{"formula": "MoW4Ta2", "sg": "R-3m, No. 166", "xc": "r2SCAN meta-GGA", "interband ε2 at 0.5 eV": 51, "interband ε2 at 0.75 eV": 40, "interband ε2 at 1 eV": 42, "interband ε2 at 1.25 eV": 36, "interband ε2 at 1.5 eV": 32, "interband ε2 at 2 eV": 25}
{"formula": "Sr2OCN2", "sg": "R-3m, No. 166", "case": "N vacancy defect", "xc": "HSE06 hybrid DFT", "remark": "further charges may be stable", "(+/0) charge transition level above the VBM [eV]": 4.03, "(+/0) charge transition level below the CBM [eV]": 0.89, "(0/-) charge transition level above the VBM [eV]": 4.52, "(0/-) charge transition level below the CBM [eV]": 0.39}